Calculated properties

Calculations on tetragonal CuMnAs (No. 129) with r2SCAN+rVV10 yield a volume of the unit cell (6 atoms) of 88.98 Å³.

Calculations on MoCu3 (P4/mmm) with BEEF-vdW yield a volume of the unit cell of 52.68 Å³, a number of atoms in the cell of 4 and a volume per atom of 13.17 Å³.

Calculations on tetragonal HgAg2SiSe4 (No. 121) with HSE06+D3 yield a volume of the unit cell (16 atoms) of 395.7 Å³ and a volume per atom of 24.73 Å³.

With PET-OMat-S (machine-learned potential), we obtain for cubic RuBiO3 (No. 221) a volume of the unit cell of 62.88 Å³ and a number of formula units Z of 1.

With r2SCAN, we obtain for hexagonal Zn6Zr2La (No. 191) a volume of the unit cell (9 atoms) of 171.5 Å³.

With r2SCAN, we obtain for tetragonal RhNb4 (No. 87) a volume of the unit cell of 171.1 Å³ and a number of atoms in the cell of 10.

Calculations on triclinic AgCo3Li3O6 (No. 1) with PBE+U yield a volume of the unit cell of 307.1 Å³ and a number of formula units Z of 2.

Calculations on tetragonal Li3Ag5 (No. 123) with PBEsol yield a volume of the unit cell of 135.5 Å³ and a number of atoms in the cell of 8.